r2SCAN+rVV10 gives BiPd6Zr (space group P4/mmm, #123) a mass density of 11.88 g/cm^3, an energy above the convex hull of competing phases of 12 meV per atom, a cohesion energy of 4.94 eV per atom and a DOS at E_F of 0.40 per eV per atom.
r²SCAN gives PdO2 (space group P63mc) a mass density of 6.47 g/cm^3, an energy above the convex hull of competing phases of 16 meV per atom and a cohesion energy of 3.69 eV per atom. Measurements on PdO2 (rutile, P42/mnm) find a density of 7.44 g/cm³ (powder, pycnometric).
r2SCAN+rVV10 gives CdBe3Se4 (space group Pmn21) a mass density of 4.86 g/cm^3, an energy above the convex hull of competing phases of 38 meV per atom and a cohesion energy of 3.83 eV per atom.
r²SCAN predicts that GaIn3Sb4 (space group R-3m, #166) has a mass density of 6.918 g/cm^3, a mean nearest-neighbour distance of 2.975 Å, a lattice parameter a of 4.261 Å, a lattice constant c of 41.28 Å and a mean distance between the antimony site and the 6 closest atoms of 3.003 Å.
r²SCAN predicts that Y2Zn17 (space group R-3m) has a mass density of 7.30 g/cm^3, a cohesion energy of 2.03 eV per atom and a DOS at E_F of 0.208 per eV per atom.
r²SCAN predicts that Cu3O4Zn (space group P-4m2, #115) has a mass density of 6.02 g/cm^3, an energy above the convex hull of competing phases of 33 meV per atom and a cohesion energy of 4.02 eV per atom.
r²SCAN predicts that Cu2MoO5 (space group C2/m, #12) has a mass density of 4.72 g/cm^3, an energy above the convex hull of competing phases of 31 meV per atom and a cohesion energy of 4.85 eV per atom.
a learned potential predicts that non-crystalline Si0.5La0.41Ti0.09O1.032N0.508 has a ρ of 4.554 g/cm^3, an atomic density of 70.437 atoms/nm³ and an average coordination number of the cations of 5.413.
r2SCAN+rVV10 gives melt-quenched amorphous 41.8In<sub>2</sub>O<sub>3</sub>·34SnO<sub>2</sub>·24.1SiO<sub>2</sub> (remark: a learned potential made the glass) a ρ of 6.092 g/cm^3, a Young modulus of 105.817 GPa, an average coordination number of the cations of 5.415, a mean bond length of 2.067 Å and a formation energy E_f of -1.994 eV per atom.
r²SCAN predicts that NiSiSr2 (space group R3m, #160) has a mass density of 3.56 g/cm^3, an energy above the convex hull of competing phases of 50 meV per atom, a cohesion energy of 3.60 eV per atom and a DOS at E_F of 0.94 per eV per atom.
r²SCAN gives Ag5RbSe3 (space group P4/nbm, #125) a mass density of 6.94 g/cm^3, an energy above the convex hull of competing phases of 7 meV per atom, a cohesion energy of 2.91 eV per atom and a DOS at E_F of 0.06 per eV per atom.
r²SCAN predicts that O2Sm2Te (space group I4/mmm, #139) (remark: 4f levels left out) has a mass density of 7.49 g/cm^3.
r2SCAN+D4 predicts that ISe4V (space group C2/c, #15) has a mass density of 4.86 g/cm^3, an energy above the convex hull of competing phases of 23 meV per atom and a DOS at E_F of 0.19 per eV per atom.
r2SCAN+rVV10 gives non-crystalline (SiO2)0.726(Y2O3)0.172(Al2O3)0.102 (remark: a learned potential made the glass) a ρ of 3.30 g/cm^3.
PBEsol predicts that GaMn6Si5Zr (space group P-6m2, #187) has a mass density of 6.383 g/cm^3, a mean nearest-neighbour distance of 2.433 Å, a lattice parameter a of 4.904 Å, a lattice constant c of 7.883 Å and an average first-shell bond length around the Si site of 2.491 Å.
HSE06 gives BBr2MgO3RbZn (space group R3, #146) a mass density of 3.014 g/cm^3, a mean nearest-neighbour distance of 1.974 Å, a lattice parameter a of 4.991 Å, a lattice constant c of 30.18 Å and a mean distance between the rubidium site and the 6 closest atoms of 3.428 Å.